Simulation summary

Formula  Symmetry  Functional  Remark  Result
Se4 Te4 Y5  No. 10  r2SCAN+rVV10  -  magnetic moment per formula unit 0.00 μB
Co1 Ni2 Sc2 Si1  No. 38  r2SCAN  -  total magnetic moment 0.00 μB per formula unit
Ba1 Bi1 Li1 S3  No. 63  PBE  -  magnetic moment 0.00 μB/formula unit
Br6 Rb2 Re1  No. 225  revTPSS  not the ground state  net magnetic moment 3.00 μB/formula unit